Formula	Symmetry	Method	Result
PaInTlCl6	P-31c, trigonal	r2SCAN+rVV10	electron mass (in the ab plane) 37 m_e; electron mass (along c) 25 m_e
wollastonite (CaSiO3)	P-1	r²SCAN	electron mass (along b) 0.49 m_e; electron mass (at 8° from a) 0.50 m_e; electron mass (at 8° from the normal to the ab plane) 0.53 m_e
hafnium dioxide (HfO2)	Pbca, orthorhombic	r²SCAN	electron mass (along c) 1.1 m_e; electron mass (along a) 1.7 m_e; electron mass (along b) 2.6 m_e
RbNa2As	Pmmn	r2SCAN+rVV10	electron mass (along a) 0.12 m_e; electron mass (along c) 0.12 m_e; electron mass (along b) 0.15 m_e
Y2Rb2Te3Se	P3m1, trigonal	r2SCAN+rVV10	electron mass (in the ab plane) 0.48 m_e; electron mass (along c) 0.72 m_e
Fr2Te5	C2/m, monoclinic	r2SCAN+rVV10	electron mass (at 17° from the normal to the bc plane) 0.12 m_e; electron mass (at 17° from c) 1.9 m_e; electron mass (along b) 4.1 m_e
barium zinc oxide (BaZnO2)	Pnma, orthorhombic	r²SCAN	electron mass (along a) 0.41 m_e; electron mass (along b) 0.47 m_e; electron mass (along c) 0.47 m_e
NiCaP2O7	P2_1/c, monoclinic	r2SCAN+U	electron mass (at 8° from [101]) 37 m_e